Computed values

Within MACE-MPA-0+D3(BJ) (machine-learned potential), Sb₃Se₃O₂ (I4/mmm, tetragonal) is found to have a unit-cell volume of 668.7 Å³ and a number of atoms in the cell of 32.

Within DFT-r2SCAN, VWMoMn (P-43m) is found to have a unit-cell volume of 221.3 Å³ and a number of formula units Z of 4.

InGaSSe (P3m1, trigonal) was studied in rVV10, where its unit-cell volume equals 105.2 Å³ and its number of formula units Z equals 1.

Within HISS, In₅N₂AsSb₂ (R3m, rhombohedral) is found to have a unit-cell volume (hexagonal axes, 30 atoms) of 734.4 Å³.